First-principles data

r²SCAN+rVV10 predicts that a hexagonal Sr(0001)/cubic LaMg(111) junction has a work of separation (WoS) of 1.14 J/m2, a shortest film–substrate distance of 3.27 Å and a V_CPD of -0.56 eV.
r²SCAN+rVV10 predicts that a cubic Cu(100)/orthorhombic FeP₂(101) junction (remark: this method failed a lab check: work of separation) has a work of separation (WoS) of 3.08 J/m2.
r²SCAN+rVV10 gives P42/mnm GeO2(100) on Pnma BiF3(100) a work of separation (WoS) of 0.753 J/m2, a shortest film–substrate distance of 1.83 Å and an interfacial dipole energy of 0.755 eV.
r²SCAN+rVV10 gives F-43m DyNiSb(100) on Pm-3m BaSnO3(100) a work of separation (WoS) of 1.93 J/m2, a shortest film–substrate distance of 1.89 Å and an interfacial dipole energy of 0.509 eV.
r²SCAN+rVV10 predicts that P-421m BaS3(001) on Pnma CaSc2O4(001) has a work of separation (WoS) of 0.690 J/m2, a shortest film–substrate distance of 2.59 Å and an interfacial dipole energy of 1.12 eV.
r²SCAN+rVV10 predicts that a tetragonal BaTe₂(100)/cubic PbSe(111) junction has a work of separation (WoS) of 0.50 J/m2, a shortest film–substrate distance of 3.22 Å and an interfacial dipole energy of 0.21 eV.
r²SCAN+rVV10 gives R-3 MgTiO3(0001) on R-3c Cr2O3(0001) a work of separation (WoS) of 3.35 J/m2, a shortest film–substrate distance of 2.06 Å and an interfacial dipole energy of -2.17 eV.
r²SCAN+rVV10 gives a tetragonal In(001)/orthorhombic K₂S₃(010) junction (remark: this method failed a lab check: work of separation) a work of separation (WoS) of 0.784 J/m2.
r²SCAN+rVV10 gives CuPd(110) on CoSi2(110) (fluorite structure) (remark: this method failed its lab check) an interfacial cleavage energy of 3.94 J/m2, a work of adhesion (lesser of the work of separation and twice the metal surface energy) of 3.90 J/m2 and a Young contact angle θY of 0 deg.
r²SCAN+rVV10 gives a cubic Ag(111)/rhombohedral B₆P(0001) junction (remark: this method failed a lab check: work of separation) a work of separation (WoS) of 2.35 J/m2.
r²SCAN+rVV10 gives I4/mmm NbPd3(001) on P63/mmc Al5C3N(0001) (remark: this method failed a lab check: work of separation) a work of separation (WoS) of 2.65 J/m2.
r²SCAN+rVV10 predicts that a cubic FeCo(110)/rhombohedral BaTiO₃(112̄0) junction (remark: this method failed a lab check: work of separation) has a work of separation (WoS) of 1.57 J/m2.
r²SCAN+rVV10 gives C-terminated W₂C(110) (ζ-Fe2N structure) with a Cd(0001) overlayer an interfacial cleavage energy of 1.65 J/m2, a work of adhesion (lesser of the work of separation and twice the metal surface energy) of 0.92 J/m2, a Young contact angle θY of 0 deg and a separation between the metal and substrate slabs of 2.22 Å.
r²SCAN+rVV10 gives an orthorhombic ScAlN₂(010) [wurtzite (10-10)]/tetragonal Ca₄As₂O(001) junction a work of separation (WoS) of 1.23 J/m2, a shortest film–substrate distance of 2.48 Å and an interfacial dipole energy of -1.21 eV.
r²SCAN+rVV10 gives Pd(001) on NiSi(210) (MnP structure) (remark: this method failed its lab check) an interfacial cleavage energy of 3.96 J/m2, a work of adhesion (lesser of the work of separation and twice the metal surface energy) of 3.96 J/m2 and a Young contact angle θY of 27 deg.
r²SCAN+rVV10 predicts that I41/amd Sn(100) on Pnma TiB(001), fit 2 has a work of separation (WoS) of 2.86 J/m2, a shortest film–substrate distance of 2.44 Å and a V_CPD of 0.239 eV.
r²SCAN+rVV10 predicts that a hexagonal TaB₂(0001)/orthorhombic BaSi₂O₅(100) junction (remark: this method failed a lab check: work of separation) has a work of separation (WoS) of 0.345 J/m2.
r²SCAN+rVV10 predicts that F-43m ZnTe(110) on P21/c As2Se3(010) has a work of separation (WoS) of 0.275 J/m2, a shortest film–substrate distance of 2.78 Å and an interfacial dipole energy of 0.381 eV.
r²SCAN+rVV10 gives a cubic BAs(111)B/hexagonal CaAgP(0001) junction a work of separation (WoS) of 1.15 J/m2 and a shortest film–substrate distance of 2.38 Å.
r²SCAN+rVV10 gives a monoclinic Bi₂In₄S₉(100)/tetragonal BaTe₃(001) junction a work of separation (WoS) of 0.34 J/m2, a shortest film–substrate distance of 2.43 Å and an interfacial dipole energy of 0.20 eV.
r²SCAN+rVV10 predicts that a tetragonal OsAl₂(001)/cubic MgRh₂O₄(100) junction has a work of separation (WoS) of 4.34 J/m2, a shortest film–substrate distance of 1.70 Å and an interfacial dipole energy of -1.74 eV.
r²SCAN+rVV10 gives Au(111) on NbC(110) (rock salt structure) an interfacial cleavage energy of 2.98 J/m2, a work of adhesion (lesser of the work of separation and twice the metal surface energy) of 2.45 J/m2, a Young contact angle θY of 0 deg and a separation between the metal and substrate slabs of 2.21 Å.
r²SCAN+rVV10 gives a tetragonal TiAl₃(112)/orthorhombic ZnSiN₂(010) junction (remark: this method failed a lab check: work of separation) a work of separation (WoS) of 2.54 J/m2.
r²SCAN+rVV10 predicts that a monoclinic InGa₃N₄(010) [wurtzite (11-20)]/orthorhombic Ag₂SO₄(001) junction has a work of separation (WoS) of 1.25 J/m2, a shortest film–substrate distance of 1.95 Å and an interfacial dipole energy of 0.176 eV.